First-principles data

Q: What does PET-OMat-S (machine-learned potential) give for tetragonal Ag1 Au1 In8 Pd2 (P422, tetragonal)?
A: The volume of the unit cell (Z = 1) is 265.4 Å³.

Q: What does DFT (r2SCAN) give for orthorhombic Bi1 F5 Mg1 (Immm, orthorhombic)?
A: The volume of the unit cell (Z = 2) is 214.9 Å³ and the volume per atom is 15.35 Å³.

Q: What does DFT (r2SCAN) give for HfZr3Au2 (P4mm)?
A: The volume of the unit cell (6 atoms) is 125.7 Å³.

Task: estimate the DFT (r2SCAN) result for orthorhombic Ba2 Cu3 O5 (Immm, orthorhombic).
Answer: volume of the unit cell (20 atoms) 276.0 Å³

Task: estimate the rSCAN result for triclinic magnesium diarsenate (P1̄, triclinic).
Answer: volume of the unit cell (22 atoms) 259.0 Å³ and volume per atom 11.77 Å³

Task: estimate the DFT (r2SCAN) result for BaCuZnP2 (C2/m).
Answer: volume of the unit cell (20 atoms) 435.0 Å³

Task: estimate the rMS-RPBEl result for monoclinic Al1 Ga2 In1 O6 (Cm, monoclinic).
Answer: volume of the unit cell 227.7 Å³ and number of atoms in the cell 20

Q: What does r²SCAN+rVV10 give for Bi2SiO5 (Cmc21)?
A: The volume of the unit cell is 439.0 Å³ and the number of formula units Z is 4.